{"compound": "ordered MgAl₀.₅Ga₁.₅S₂Se₂", "space_group": "No. 1", "method": "r2SCAN", "volume of the conventional unit cell (14 atoms) [Å³]": 334.5}
{"compound": "NaF3", "space_group": "R-3m", "method": "PBE", "unit cell volume (hexagonal axes, Z = 3) [Å³]": 196.7, "volume per atom [Å³]": 16.39}
{"compound": "PrMnCoSi₂", "space_group": "No. 119", "method": "r2SCAN", "unit cell volume (Z = 2) [Å³]": 167.4}
{"compound": "Ge₄InBiSb₂Te₁₀", "space_group": "No. 6", "method": "MACE-MPA-0 (machine-learned potential)", "conventional cell volume (Z = 1) [Å³]": 586.6}